## Ba2ZnGa4Ge3 (P-4m2)
DFT-r2SCAN results
atomic volume: 22.6 A^3/atom